Compound, Symmetry, Case, Functional, Remark, Result
CsSbS₂, P2₁/c, -, r2SCAN+rVV10, -, energy offset between the first and second valence bands 0.00 eV
NiRuRhPt, I4̄m2, -, r2SCAN+SOC, -, Rh orbital magnetic moment (spin quantization axis along b) 0.002 μ_B; Pt orbital magnetic moment (spin quantization axis along b) 0.005 μ_B
CuInTeO₆, P4₂nm, -, r2SCAN, -, magnetization M 0.00 Bohr magnetons per atom
TiVO3, P21/m, "(110) surface, 9.8 Å film", r2SCAN, doubtful, nearest-neighbor distance averaged over all atoms 1.917 angstrom; vertical distance between the film's topmost and bottommost nuclei 8.974 angstrom; minimum atomic pair distance r_min 1.816 angstrom
amorphous Al70Si30 oxide, -, -, r2SCAN, a learned potential made the glass, formation energy -3.039 eV atom⁻¹
NbVNiRh, Pmmm, -, r2SCAN, -, intraband plasma frequency 4.82 eV; rms band velocity at the Fermi level 4.09 ×10⁵ m/s; ρ·λ 9.43 ×10⁻¹⁶ Ω m²; minimum unscreened plasma frequency 4.49 eV; maximum Drude plasma frequency 5.35 eV; electrical resistivity times electron mean free path (ρ·λ) for transport along the best axis 8.14 ×10⁻¹⁶ Ω m²
Sr₂Ni₁₂P₇, P6̄, -, r2SCAN, -, formation energy from the elements -0.65 eV atom⁻¹
CaPd₄Pt₂, I4/mmm, -, r2SCAN, -, bandwidth of hyperbolic dispersion 0.00 eV; average imaginary part of the interband relative permittivity (800–2500 nm) 33
Gd₁₆Bi₁₅PO₄₈, R3, -, r2SCAN, -, formation energy from the elements -2.46 eV atom⁻¹
HfZrMoTe₆, P3m1, -, r2SCAN+rVV10, -, V/N 28.7 Å³ per atom
SrMg₂Cu₂Ge₂, R3̄m, -, r2SCAN, -, avg. Bader charge (Sr) 1.39 e; avg. Bader charge (Mg) 1.55 e; avg. Bader charge (Cu) -0.58 e; avg. Bader charge (Ge) -1.66 e
Sc₂ZnP, Amm2, -, r2SCAN, -, intraband plasma frequency 3.37 eV; rms band velocity at the Fermi level 3.63 ×10⁵ m/s; ρ·λ 16.1 ×10⁻¹⁶ Ω m²; minimum unscreened plasma frequency 2.52 eV; maximum Drude plasma frequency 4.43 eV; electrical resistivity times electron mean free path (ρ·λ) for transport along the best axis 9.33 ×10⁻¹⁶ Ω m²
Hf₃SnO₈, P2, "Pm(Hf) defect, 1c site at fractional coordinates (0.5, 0.5, 0), growth optimized for forming this defect", r2SCAN with HSE06 band edges, -, energy of formation for net charge +1 with the electron chemical potential at the VBM 2.84 eV; energy of formation for net charge 0 with the electron chemical potential at the VBM 2.78 eV; energy of formation for net charge -1 with the electron chemical potential at the VBM 3.81 eV
C26H32N2NiO2S4, P-1, -, r2SCAN+rVV10, -, energy above the convex hull 169 meV per atom; cohesive energy of the solid 4.70 eV atom⁻¹; mass density 1.54 g/cm^3
Sr4NpN4, C2/m, -, r2SCAN+rVV10, -, m_e* 0.89 m₀
C₁₆H₁₉CrS₂, P1̄, -, r2SCAN+rVV10, -, distance between the nearest carbon and hydrogen atoms 1.08 angstrom; d_NN(C–C) 1.39 angstrom; distance between the nearest carbon and sulfur atoms 1.75 angstrom; distance between the nearest chromium and carbon atoms 2.21 angstrom